With r²SCAN, at 300 K with vibrations, we obtain for hexagonal Nb3AlC2 (No. 194) a volume at 300 K with vibrations by r2SCAN of 13.55 Å³ per atom.
With r²SCAN+rVV10, at 300 K with vibrations, we obtain for monoclinic Ge3AsP2 (No. 12) a volume at 300 K with vibrations by r2SCAN of 22.39 Å³ per atom.
With r²SCAN, at 300 K with vibrations, we obtain for hexagonal BaRh6B4 (No. 191) a volume at 300 K with vibrations by r2SCAN of 14.53 Å³ per atom.
Calculations on PuMnAl2 (Cmcm) with r²SCAN, at 300 K with vibrations yield a volume at 300 K with vibrations by r2SCAN of 18.25 Å³ per atom.
Calculations on orthorhombic ScPdZn (No. 62) with r²SCAN, at 300 K with vibrations yield a volume at 300 K with vibrations by r2SCAN of 17.26 Å³ per atom.
Calculations on monoclinic Lu2MoO6 (No. 13) with r²SCAN, at 300 K with vibrations yield a volume at 300 K with vibrations by r2SCAN of 11.99 Å³ per atom.